Computed values

Within r²SCAN, MgAu<sub>7</sub> (space group I4/mmm, tetragonal) is found to have a ρλ product along the least favorable axis of 12.4 ×10⁻¹⁶ Ω m².
Within r²SCAN, YTiNb (space group P2<sub>1</sub>/m, monoclinic) is found to have a heat of formation of 0.07 eV/atom.
Within RPBE, a (100)-oriented Sc<sub>5</sub>Co<sub>4</sub>Ni<sub>4</sub>Si<sub>2</sub> surface (space group I4<sub>1</sub>/a, tetragonal) is found to have a RPBE ΔE<sub>ads</sub>(*N) of -1.44 eV.
KLiPuS<sub>3</sub> (space group Cmcm, orthorhombic) was studied in r²SCAN, where its m<sub>e</sub>*[001] equals 2.8 m_0 and its m<sub>e</sub>*[100] equals 8.4 m_0.